Simulation summary

Calculations on BaMnGe [P4/nmm] with DFT-PBE yield a cell volume V of 178.3 Å³, a number of atoms in the cell of 6 and a volume per atom of 29.72 Å³.
Calculations on h-ScN with DFT-PBEsol yield a cell volume V of 52.79 Å³ and a number of formula units Z of 2.
With DFT-PBE, we obtain for Ca2SnTiO6 [P4/mmm, No. 123] a cell volume V of 126.1 Å³, a number of atoms in the cell of 10 and a volume per atom of 12.61 Å³.
With r2SCAN+rVV10, we obtain for CsNaRu2O6 [P-31m] a cell volume V of 164.1 Å³ and a number of atoms in the cell of 10.
Calculations on Cu [Fm-3m] with DFT-PBEsol yield a cell volume V (4 atoms) of 45.78 Å³ and a volume per atom of 11.45 Å³.
Calculations on HgZn2Se3 [Cc, No. 9] with r2SCAN+D4 yield a cell volume V of 587.3 Å³ and a number of atoms in the cell of 24.
Calculations on CaCr2As2 [P-3m1, No. 164] with PET-OMat-S (machine-learned potential) (remark: not the ground state) yield a cell volume V (5 atoms) of 107.6 Å³.
Calculations on WO2 [Pmn2_1, No. 31] with DFT-r2SCAN yield a cell volume V (18 atoms) of 198.2 Å³ and a volume per atom of 11.01 Å³.
Calculations on Na2Nb3S6Te [P-62m, No. 189] with DFT (LDA) yield a cell volume V of 239.4 Å³ and a number of formula units Z of 1.
Calculations on Sr3Au6Zn3Al2Ga [F222, No. 22] with DFT-PBEsol yield a cell volume V (Z = 4) of 1260 Å³.
Calculations on NaLi2MoO3F3 [R3] with CHGNet 0.3.0 (machine-learned potential) yield a cell volume V (hexagonal axes, Z = 3) of 356.7 Å³.
Calculations on B2 LuAu [Pm-3m] with PET-OMAD-S (machine-learned potential) yield a cell volume V of 42.46 Å³ and a number of formula units Z of 1.
With DFT-r2SCAN, we obtain for MnNi3Al2 [P-3m1, No. 164] a cell volume V of 71.28 Å³ and a number of atoms in the cell of 6.
Calculations on Hf2N [R-3m, No. 166] with PET-OMAD-S (machine-learned potential) yield a cell volume V (hexagonal axes, Z = 3) of 135.9 Å³.
With DFT-r2SCAN, we obtain for Ca2Ta4C5 [P-3m1] a cell volume V (11 atoms) of 150.6 Å³.
Calculations on Ag2Se [P63/mmc] with r2SCAN+rVV10 yield a cell volume V (Z = 2) of 131.3 Å³ and a volume per atom of 21.88 Å³.
Calculations on GaAlNSb [Pmm2, No. 25] with DFT-PBEsol yield a cell volume V (Z = 1) of 73.16 Å³ and a volume per atom of 18.29 Å³.
Calculations on NaCuO [I4/mmm, No. 139] with SevenNet-0 (machine-learned potential) yield a cell volume V of 372.4 Å³ and a number of formula units Z of 8.
With MACE-MPA-0 (machine-learned potential), we obtain for HfGe3 [Cmcm, No. 63] a cell volume V (Z = 4) of 291.6 Å³.
With DFT-PBEsol, we obtain for SnCd3Se4 [I4/mmm, No. 139] a cell volume V of 371.6 Å³ and a number of atoms in the cell of 16.
Calculations on WSe3 [P4/nmm, No. 129] with PET-MAD-S 1.6 (machine-learned potential) yield a cell volume V of 258.2 Å³, a number of formula units Z of 2 and a volume per atom of 32.27 Å³.
With DFT-PBEsol, we obtain for Mg2La3ScZr2O2 [Fmmm] a cell volume V (Z = 4) of 858.3 Å³ and a volume per atom of 21.46 Å³.
Calculations on SrMgPdGe2 [I-4m2, No. 119] with DFT-PBEsol yield a cell volume V of 203.1 Å³, a number of atoms in the cell of 10 and a volume per atom of 20.31 Å³.
Calculations on Zr3GeSn2 [Cm, No. 8] with DFT-PBE yield a cell volume V (12 atoms) of 265.6 Å³ and a volume per atom of 22.14 Å³.
With DFT-HSE06, we obtain for BaCaSnO4 [Cmcm, No. 63] a cell volume V (28 atoms) of 421.2 Å³ and a volume per atom of 15.04 Å³.
Calculations on Sc2SiGeSe6 [R3, No. 146] with HSE06+D3(BJ) yield a cell volume V (hexagonal axes, 30 atoms) of 695.3 Å³ and a volume per atom of 23.18 Å³.
Calculations on ZrVS3Te [P3m1, No. 156] with DFT (LDA) yield a cell volume V (Z = 1) of 121.5 Å³.
Calculations on CoSe [P6_3/mmc, No. 194] with DFT (LDA) yield a cell volume V of 54.91 Å³ and a number of atoms in the cell of 4.
With PBE+D3(BJ), we obtain for WSSe [R3m, No. 160] a cell volume V (hexagonal axes, 9 atoms) of 166.6 Å³.
Calculations on Cu2O(AsO4) [C2/m, No. 12] with DFT-r2SCAN yield a cell volume V (Z = 4) of 395.8 Å³.
Calculations on HgIr2O4 [Fd-3m] with DFT-r2SCAN yield a cell volume V of 725.8 Å³ and a number of atoms in the cell of 56.
With DFT-r2SCAN, we obtain for Sr2Os4GeP3 [Amm2] a cell volume V (Z = 2) of 369.6 Å³.